DFT results

When the tetragonal Al1 Co4 Mn3(101) surface [I4/mmm] (terminated by a half-occupied layer of Al over Co) is calculated with r²SCAN, the tensile surface stress averaged over directions is -0.9 N/m.
We ran r2SCAN+rVV10 on orthorhombic Ba4 S5 Sr1 [Immm] and found that its mean on site force constant (Ba) is 78 N/m, its mean on site force constant (Sr) is 66 N/m and its mean on site force constant (S) is 65 N/m.
We ran r²SCAN on tetragonal Ag4 Ca2 Mg1 Zn3 [P$\bar{4}$m2] and found that its states at the Fermi level is 0.41 per eV per atom.
We ran optB88-vdW on monoclinic Ag3 Zn2 [C2/m] and found that its density of states within about 0.4 eV of the Fermi level is 0.251 states/eV per atom.
When electrons in the conduction band of tetragonal Al2 P1 Sb1 [P$\bar{4}$m2] is calculated with HSE06+SOC, the highest power factor over relaxation time (300 K) is 4.2 ×10¹⁰ W/(m K² s), the highest power factor over relaxation time (600 K) is 12 ×10¹⁰ W/(m K² s) and the highest power factor over relaxation time (900 K) is 26 ×10¹⁰ W/(m K² s).
When orthorhombic Fe2 Pt1 Zr6 [Immm] is calculated with r²SCAN, the energy of formation is -0.23 eV/atom.
When hexagonal Ga2 Mg3 Pd1 Y3 [P$\bar{6}$2m] is calculated with r²SCAN, the elastic constant (C11) is 114 GPa, the elastic constant (C12) is 36.7 GPa, the elastic constant (C13) is 52.1 GPa, the elastic constant (C33) is 104 GPa and the elastic constant (C44) is 58.8 GPa.
We ran r²SCAN on Ir4Au2B3 [Amm2] and found that its shear modulus is 61.4 GPa, its Young's modulus is 170 GPa, its Poisson ratio is 0.39, its density is 17.5 g/cm³, its hydrostatic bulk modulus is 245 GPa and its universal anisotropy index is 3.8.
When α-Al2O3 [R-3c] is calculated with r²SCAN, the density is 3.99 g/cm³ and the cohesive energy is 6.45 eV/atom. As measured, it has a density of 4 g/cm³ (corundum, 298 K) and a cohesive energy of 6.38 eV per atom (rhombohedral, atomization enthalpy at 298 K, thermochemical cycle).
When the (0001) surface of ZnZrB4C16N16 [P-3m1] is calculated with r2SCAN+rVV10, the surface energy is 0.22 J/m2.
When monoclinic Cl6 Cu1 K2 Li1 [P2$_{1}$/c] is calculated with r2SCAN+rVV10, the hole mass (at 10° from the normal to the bc plane) is 1.7 m_e, the hole mass (along b) is 4.2 m_e and the hole mass (at 10° from c) is 6.1 m_e.
We ran r²SCAN on orthorhombic Cr2 Ni5 Rh1 [Immm] and found that its unscreened plasma energy of free electrons is 4.96 eV, its least unscreened plasma energy over polarisations is 4.83 eV, its plasmonic quality −ε1/ε2 at 633 nm is 0.35, its sunlight absorbed by an opaque piece is 31 %, its daylight through a 10 nm film is 18 % and its width of hyperbolic range is 0.00 eV.